The 99Ru Mössbauer spectrum of Li3Mg2RuO6 (space group C2/m) was studied in r2SCAN meta-GGA, where its isomer shift at Ru nuclei with respect to a metallic Ru absorber equals 0.08 mm/s, its quadrupole coupling eQV_zz at the Ru site equals 0.06 mm/s, its Vzz(Ru) equals 0.73 ×10²¹ V/m² and its asymmetry parameter of the electric field gradient at Ru equals 0.75. The (10-11) facet of CaNi5 (space group P6/mmm) (Ni termination above Ni and Ni) was studied in r2SCAN meta-GGA, where its vacuum work function equals 4.22 eV. Within r2SCAN meta-GGA, MgNi2Ga3 (space group Cmcm) is found to have a hyperbolic bandwidth of 0.00 eV and a mean ε2 over 800–2500 nm (interband only, no Drude term) of 33. Se substituting for O (site 3 of 4) in Be2La2O5 (space group C2/c) (1 in 20) was studied in HSE06 hybrid DFT, where its calculated largest energy gap near the Fermi level equals 4.770 eV and its calculated energy gap between occupied and unoccupied states equals 4.770 eV. Within revTPSS, BaTiSi3O9 (space group P-6c2) is found to have a C33 of 210 GPa, a C44 of 56.2 GPa and a C66 of 59.4 GPa. Within r2SCAN meta-GGA, LaPd2Si2 (space group I4/mmm) is found to have a pressure shift rate of the highest-frequency vibrational mode of 8.2 cm-1/GPa, a Grüneisen parameter of the highest-frequency mode of 2.91, a minimum mode Grüneisen parameter γ_min (ω ≥ 50 cm-1) of 1.6 and a bulk modulus of 127 GPa. La2NiRhSn4 (space group Amm2) was studied in r2SCAN meta-GGA (remark: metallic, and in good metals electrons carry most of the heat), where its D_calc equals 7.83 g/cm^3, its bulk modulus under hydrostatic loading equals 83.8 GPa, its Debye temperature equals 238 K and its theoretical minimum κL equals 0.54 W/(m K). Within HISS, Nb2Ru (space group P-3m1) (under 6 GPa) is found to have a minimum optical phonon frequency ω_min at the Γ point (imaginary modes negative) of 200.8 cm^-1. Fe2Pt3Sn (space group Cmmm) was studied in r2SCAN meta-GGA, where its shear modulus equals 77 GPa and its elastic modulus (E) equals 205 GPa. Within r2SCAN+rVV10, VP2O4Cl7 (space group P-1) is found to have a valence-band separation Ev1 − Ev2 of 0.00 eV. Sr3Ta6Si4O26 (space group P-62m) (at 300 K) was studied in r2SCAN meta-GGA, where its κL,a equals 1.1 W/(m K), its lattice thermal conductivity along [010] equals 1.1 W/(m K) and its lattice thermal conductivity along the c axis equals 2.1 W/(m K). Within r2SCAN meta-GGA, NdRh2Ge2 (space group I4/mmm) is found to have a L* of 73, a redness (a*) of 4, a yellowness (b*) of 4 and a C* (CIELAB color) of 5. CaBeSe2 (space group I-42d) was studied in BEEF-vdW (remark: doubtful), where its conduction-band effective mass equals 1.38 m_0. Within HSE06 hybrid DFT, Mo on Ti's site in anatase TiO2 (space group I41/amd) (remark: further charges may be stable) is found to have a FWHM at 300 K of the luminescence from hole capture by a centre of charge +1 of 0.69 eV. Within DFT (PBEsol), TiCuAg (space group P63/mmc) is found to have a bulk modulus K of 142 GPa. WSb2O6 (space group Fmm2) was studied in r2SCAN with the gap of HSE06, with independent particles, where its Im(ñ) of the film at 532 nm equals 0.00 and its real part of the film's complex refractive index at 532 nm equals 2.32.